DFT results

At the r2SCAN+U level, PuTa6Cl18 [#148] shows an energy above the convex hull of 0.0 meV atom⁻¹ and a mass density of 4.91 g/cm^3.
According to r2SCAN+rVV10, BiAuF8 [#11] has an energy above the convex hull of 0.0 meV atom⁻¹, a cohesive energy per atom of 3.02 eV/atom, a mass density of 6.62 g/cm^3 and a heat of formation with spin-orbit effects included of -1.645 eV/atom.
According to r2SCAN+rVV10, FrKAt2 [#166] has an energy above the convex hull of 37 meV atom⁻¹, a mass density of 5.23 g/cm^3 and a heat of formation with spin-orbit effects included of -1.382 eV/atom.
In the lab, WSe2 (2H, P63/mmc) shows a density of 9.35 g/cm³. In the lab, WSe2 (P63/mmc) shows a cohesive energy of 5.13 eV per atom (heats of formation) and a formation enthalpy of -190.2 kJ/mol (298.15 K, third-law evaluation of vapour pressures at 1173-1423 K, uncertainty 10 kJ/mol, Knudsen effusion). At the r2SCAN+rVV10 level, tungsten(IV) selenide [#187] shows an energy above the convex hull of 5 meV atom⁻¹, a cohesive energy per atom of 5.21 eV/atom, a mass density of 9.07 g/cm^3 and a heat of formation with spin-orbit effects included of -0.584 eV/atom.
At the r2SCAN+U+rVV10 level, CoI2·2H2O [P-1] shows an energy above the convex hull of 5 meV atom⁻¹, a mass density of 3.95 g/cm^3 and a heat of formation with spin-orbit effects included of -0.819 eV/atom.
According to r2SCAN+rVV10, CsCaNpBr6 [P-31c] has an energy above the convex hull of 58 meV atom⁻¹, a cohesive energy per atom of 3.93 eV/atom, a mass density of 4.01 g/cm^3 and a heat of formation with spin-orbit effects included of -2.033 eV/atom.
At the r2SCAN+rVV10 level, CdZnGeSe4 [I-4] shows an energy above the convex hull of 20 meV atom⁻¹, a cohesive energy per atom of 3.11 eV/atom and a mass density of 5.36 g/cm^3.
At the DFT (r2SCAN) level, Sr2Ca2Mg [#139] shows an energy above the convex hull of 40 meV atom⁻¹, a cohesive energy per atom of 1.90 eV/atom and a mass density of 2.14 g/cm^3.